BaMg3HgTe5 (P213) by r²SCAN+rVV10 → conventional cell volume 1390 Å³, number of formula units Z 4, volume per atom 34.76 Å³
Ca2SrTl (No. 82) by r²SCAN+rVV10 → conventional cell volume 1201 Å³, number of atoms in the cell 32, volume per atom 37.53 Å³
AlGeHSr (No. 156) by r²SCAN → conventional cell volume (4 atoms) 77.67 Å³
BC2N2Sc (No. 166) by r²SCAN → conventional cell volume (hexagonal axes, Z = 3) 224.1 Å³
PbSr5Te6 (No. 162) by SevenNet-l3i5 (machine-learned potential) → conventional cell volume (Z = 1) 460.5 Å³
Sr3Hg2In9 (Immm) by r²SCAN → conventional cell volume 781.5 Å³, number of atoms in the cell 28
CoZr5 (No. 123) by HSE → conventional cell volume (6 atoms) 123.8 Å³, volume per atom 20.64 Å³
AlIn2Sb3 (No. 156) by GGA-PBE → conventional cell volume (Z = 1) 208.2 Å³
MoSTe (No. 160) by optB88-vdW → conventional cell volume (hexagonal axes) 198.2 Å³, number of formula units Z 3
LaAuIn (P-62m) by r²SCAN → conventional cell volume (9 atoms) 229.0 Å³
BiLiNa2 (No. 194) by PET-MAD-S 1.6+D3(BJ) (machine-learned potential) → conventional cell volume (8 atoms) 210.8 Å³
L12 Al3Nb by SCAN+rVV10 → conventional cell volume 62.19 Å³, number of atoms in the cell 4
CuO3Pt (No. 65) by GGA-PBE → conventional cell volume 234.8 Å³, number of formula units Z 4
BaMgF2I2 (Cm) by r²SCAN → conventional cell volume (Z = 4) 666.2 Å³, volume per atom 27.76 Å³
Ga2STe2 (No. 9) by GGA-PBE → conventional cell volume 608.0 Å³, number of formula units Z 4
YbTe (Fm-3m) by LDA → conventional cell volume 224.0 Å³, number of formula units Z 4